Within r²SCAN, Ta2Si (P6222) (substrate: diamond(111)) is found to have a misfit strain for the best simple match to diamond(111) of 0.3 %, a misfit strain for the best symmetry-preserving match to diamond(111) of 0.3 %, a lattice mismatch strain with (111) diamond for the best simple match that retains symmetry of 0.3 % and an area of the smallest commensurate cell on diamond(111) with at most 2% strain of 22 Å².